Computed values

Q: What does AM05 give for AlIn2N4Y (I-4)?
A: The CBM effective mass is 0.27 m₀.

Q: What does r²SCAN+U give for MgMn(CO3)2 (R-3)?
A: The CBM effective mass is 1.80 m₀.

Q: What does r²SCAN+rVV10 give for Ba2MgSb2 (Ibam)?
A: The CBM effective mass is 0.44 m₀.

Task: estimate the PBEsol+D3(BJ) result for Mg2SeS (P-4m2).
Answer: CBM effective mass 0.25 m₀

Q: What does HSE06 give for CaCu2SiSe4 (I-42m)?
A: The CBM effective mass is 0.19 m₀.

Q: What does r2SCAN give for BiMg2Na3O6 (C2/m)?
A: The CBM effective mass is 0.47 m₀.

Q: What does optB88-vdW give for Cd4O8SiSn (P2/m) (under 3 GPa)?
A: The CBM effective mass is 0.15 m₀.

Task: estimate the r²SCAN+rVV10 result for C2H5Cd2N5O8S2 (P-1).
Answer: CBM effective mass 0.67 m₀